First-principles data

Q: What does r²SCAN+rVV10 give for orthorhombic HgTlAsS3 in No. 64?
A: The rms displacement along one axis at 298 K (Tl) is 0.174 Å, the rms displacement along one axis at 298 K (Hg) is 0.175 Å, the rms displacement along one axis at 298 K (As) is 0.134 Å and the rms displacement along one axis at 298 K (S) is 0.140 Å.

Task: estimate the DFT (r2SCAN) result for Ba2Au4Ge3As in P-4m2.
Answer: unscreened plasma energy of free electrons 4.02 eV, least unscreened plasma energy over polarisations 2.26 eV, lowest plasmon 11.56 eV, plasmonic quality −ε1/ε2 at 633 nm 0.26, sunlight absorbed by an opaque piece 41 % and daylight through a 10 nm film 35 %

Task: estimate the r²SCAN+rVV10 result for Sn0.71Si0.29O2 glass (remark: a learned potential made the glass; this method failed its lab check; its conductivities tend to be low).
Answer: Allen-Feldman thermal conductivity (100 K) 0.364 W/(m K), Allen-Feldman thermal conductivity (150 K) 0.475 W/(m K), Allen-Feldman thermal conductivity (200 K) 0.549 W/(m K), Allen-Feldman thermal conductivity (250 K) 0.600 W/(m K), Allen-Feldman thermal conductivity (400 K) 0.683 W/(m K) and Allen-Feldman thermal conductivity (500 K) 0.709 W/(m K)

Q: What does r²SCAN+U give for rhombohedral FeMgPb2O6 in No. 146?
A: The field gradient Vzz (Mg) is 0.33 ×10²¹ V/m², the field gradient's asymmetry (Mg) is 0.00, the quadrupole coupling size (Mg) is 1.58 MHz, the highest NQR line (Mg) is 0.473 MHz, the field gradient Vzz (Fe) is 2.25 ×10²¹ V/m² and the field gradient's asymmetry (Fe) is 0.00.

Q: What does r²SCAN+rVV10 give for MgZnTe2 in I-42d?
A: The density is 4.66 g/cm³, the energy above competing phases is 16 meV/atom and the cohesive energy is 2.89 eV/atom.

Q: What does r²SCAN+U give for trigonal MoInZnF6 in No. 149?
A: The other spins edge below the valence band top is 0.35 eV and the other spins edge above the conduction band bottom is 0.12 eV.

Q: What does HSE06 + spin-orbit coupling give for positive charge carriers (holes) in antarcticite (CaCl2·6H2O)?
A: The Seebeck coefficient at 900 K (doping 1e+18 per cm³) is 791 μV/K, the Seebeck coefficient at 900 K (doping 1e+19 per cm³) is 593 μV/K, the Seebeck coefficient at 900 K (doping 1e+20 per cm³) is 394 μV/K and the Seebeck coefficient at 900 K (doping 1e+21 per cm³) is 194 μV/K.

Task: estimate the DFT (PBEsol) result for monoclinic WSrRa2O6 in No. 12.
Answer: static permittivity 28.3

Task: estimate the DFT (r2SCAN) result for monoclinic Y6Si2Se3S in No. 12.
Answer: mean Bader basin volume (Y) 16.0 Å³, mean Bader basin volume (Si) 33.5 Å³, mean Bader basin volume (Se) 32.5 Å³ and mean Bader basin volume (S) 28.8 Å³

Q: What does DFT (r2SCAN) give for La3Pd2Ga9 in Immm?
A: The interband ε2 (0.5 eV) is 63, the interband ε2 (0.75 eV) is 50, the interband ε2 (1 eV) is 35, the interband ε2 (1.25 eV) is 37, the interband ε2 (1.5 eV) is 35 and the interband ε2 (2 eV) is 31.

Task: estimate the r²SCAN + spin-orbit coupling result for rhombohedral Al4Co3 in No. 166.
Answer: spin magnetisation 0.40 T

Q: What does r²SCAN+rVV10 give for In2SnTe2Se2 in P-3m1?
A: The net moment is 0.00 μB per atom.